First-principles data

[r2SCAN] V4NiGaC2 [P-6m2]: theoretical band-gap energy = 0.00 eV
[HSE06] CsAgO2 [C2/c]: theoretical band-gap energy = 2.85 eV
[HSE06] Ge2STe [Cm], (001) biaxial strain, ε = +1%: theoretical band-gap energy = 0.90 eV
[HSE06] TaRuPtCu [Pmmm]: theoretical band-gap energy = 0.00 eV
[HSE06] Ti3Pt2Ni [P21/m] (remark: doubtful: it relaxed to a cell whose proportions differ from the given one's by over 8%): theoretical band-gap energy = 0.00 eV
[PBEsol] NbRh5 [Cmmm]: theoretical band-gap energy = 0.00 eV
[r2SCANh] InS [Pnnm], +3.38% shear strain between [010] and [100]: theoretical band-gap energy = 2.28 eV; vs measured: unstrained InS (orthorhombic, Pnnm): band gap = 1.9 eV
[DD-RSH-CAM] MgTlInSnS4 [I222]: theoretical band-gap energy = 1.13 eV
[optB88-vdW] Ba2Pd2SeS3 [Ima2]: theoretical band-gap energy = 0.33 eV
[PBEsol] Mg3GaSn4 [Pmmm]: theoretical band-gap energy = 0.00 eV
[r2SCAN] CsSnI3 [Pnma] (remark: it relaxed far from the starting structure): theoretical band-gap energy = 0.90 eV
[HSE06] PbCdZnO4 [Imma]: theoretical band-gap energy = 1.21 eV
[r2SCAN+rVV10] CsPd2Bi2 [C2/m]: theoretical band-gap energy = 0.00 eV
[r2SCAN] CrIr2Ru3 [Amm2]: theoretical band-gap energy = 0.00 eV
[r2SCAN] SrBa2PbTe4 [P2/m]: theoretical band-gap energy = 2.29 eV
[HSE06] UBi2O6(11-20) slab [P-3m1], 3.9 Å thick film: theoretical band-gap energy = 3.82 eV
[PBEsol] SrCa2As2 [P-3m1], +1.2% biaxial strain in the (0001) plane: theoretical band-gap energy = 1.35 eV
[PBEsol+DMFT] AlNiP [P-6m2], cell parameters taken from MgNiP: theoretical band-gap energy = 0.00 eV
[HSE06] C4H3BrClN3 [P21/c]: theoretical band-gap energy = 4.13 eV
[HSE06] YbMg2Sb2 [P-3m1]: theoretical band-gap energy = 0.84 eV
[HSE06] CsRb(SeH)2 [I4/m]: theoretical band-gap energy = 3.88 eV
[r2SCAN] Ba2Ni7P4 [Pmn21]: theoretical band-gap energy = 0.00 eV
[HSE06] Rb4PdPtSe4 [C2/m]: theoretical band-gap energy = 1.70 eV
[r2SCAN] LiGaAl2SnAs4 [R3m]: theoretical band-gap energy = 1.21 eV